Calculated properties

## Cd2SnHgS2Te2 (Cm, monoclinic)
DFT (PBEsol) results
unit cell volume: 481.4 Å³
number of atoms in the cell: 16

## Ca4LaO(BO3)3 (Cm)
revTPSS results
unit-cell volume: 468.0 Å³
number of formula units Z: 2

## Li2ZnSnTe4 (I-42m, tetragonal)
r2SCAN+rVV10 results
volume of the conventional unit cell (16 atoms): 489.0 Å³
volume per atom: 30.56 Å³

## cubic CsCdBr3
rev-vdW-DF2 results
unit cell volume (Z = 1): 171.7 Å³

## Nd2O2(O2) (C2/m, monoclinic)
DFT (r2SCAN) results
conventional cell volume: 172.3 Å³
number of atoms in the cell: 12
volume per atom: 14.36 Å³

## Na4O(OH)2 (Pbam, orthorhombic)
r2SCAN+rVV10 results
unit cell volume: 218.9 Å³
number of atoms in the cell: 18

## CdScAlSe2Te2 (C2)
DFT (PBEsol) results
conventional cell volume: 420.7 Å³
number of formula units Z: 2

## K2ScCuI6 (Fm-3m, cubic)
PET-OMat-S (machine-learned potential) results
volume of the conventional unit cell: 1543 Å³
number of formula units Z: 4
volume per atom: 38.56 Å³

## TaNbSb2 (Imm2, orthorhombic)
DFT (PBEsol) results
cell volume: 167.4 Å³
number of atoms in the cell: 8
volume per atom: 20.92 Å³

## Co (P4132)
DFT (PBEsol) results
unit cell volume (20 atoms): 211.2 Å³

## ZrSn2Cl8 (C2/m, monoclinic)
r2SCAN+rVV10 results
unit-cell volume (Z = 2): 607.9 Å³

## InAlGaSbAs2 (C2)
DFT (PBEsol) results
unit cell volume (Z = 4): 634.9 Å³

## tetragonal Ruddlesden-Popper Sr3Hf2O7
PBE0 results
unit-cell volume (Z = 2): 352.8 Å³
volume per atom: 14.70 Å³

## MnCoB (Pnma)
DFT (PBEsol) results
remark: not the ground state
volume of the unit cell: 103.3 Å³
number of atoms in the cell: 12

## PbGe5 (P21, monoclinic)
DFT (PBEsol) results
cell volume: 271.4 Å³
number of atoms in the cell: 12
volume per atom: 22.62 Å³

## MnHfO3 (Ibca, orthorhombic)
r2SCAN+U results
unit cell volume: 993.6 Å³
number of formula units Z: 16
volume per atom: 12.42 Å³

## TlGaAs2 (Pmn21, orthorhombic)
r2SCAN+rVV10 results
unit cell volume (8 atoms): 208.2 Å³

## KAu2Zn3 (P6/mmm, hexagonal)
DFT (LDA) results
unit cell volume (6 atoms): 113.3 Å³
volume per atom: 18.89 Å³

## UMn2Sn2 (I4/mmm)
PET-OMat-S (machine-learned potential) results
remark: not the ground state; doubtful: it relaxed to a cell whose proportions differ from the given one's by over 8%
unit-cell volume: 217.2 Å³
number of formula units Z: 2

## Sc3ZnO (Cmcm, orthorhombic)
DFT (r2SCAN) results
volume of the unit cell (Z = 4): 332.2 Å³
volume per atom: 16.61 Å³

## Si2GeO6 (C2, monoclinic)
DFT (PBEsol) results
cell volume V: 236.0 Å³
number of atoms in the cell: 18

## TiWO4 (I-4m2, tetragonal)
DFT (r2SCAN) results
cell volume V: 131.1 Å³
number of atoms in the cell: 12

## InAl3As4 (P-43m, cubic)
PET-MAD-S 1.6 (machine-learned potential) results
volume of the unit cell (8 atoms): 193.5 Å³

## TiPd4Zn3 (P21/m, monoclinic)
DFT (r2SCAN) results
unit cell volume (Z = 2): 228.6 Å³

## Sn2TeSe (Pm)
r2SCAN+rVV10 results
volume of the conventional unit cell: 121.6 Å³
number of formula units Z: 1

## BaOs2O6 (P-31m, trigonal)
DFT (r2SCAN) results
cell volume V (9 atoms): 137.2 Å³

## Cs2CaMgAs2 (P-4m2)
hybrid DFT (HSE06) results
cell volume V: 205.1 Å³
number of formula units Z: 1

## Cs3FBr2 (P-6m2)
DFT (r2SCAN) results
unit cell volume: 244.2 Å³
number of atoms in the cell: 6

## ferruccite (NaBF4) (Cmcm, orthorhombic)
r2SCAN+rVV10 results
cell volume V (24 atoms): 270.5 Å³
volume per atom: 11.27 Å³

## BaCO3 (Imm2)
vdW-DF-C09 results
unit cell volume (Z = 2): 155.0 Å³
volume per atom: 15.50 Å³

## Y3Ge7 (Cmmm, orthorhombic)
DFT (r2SCAN) results
cell volume V (Z = 2): 413.8 Å³
volume per atom: 20.69 Å³

## KSr2ThRhZn3 (P3m1, trigonal)
DFT (r2SCAN) results
unit cell volume: 268.7 Å³
number of atoms in the cell: 8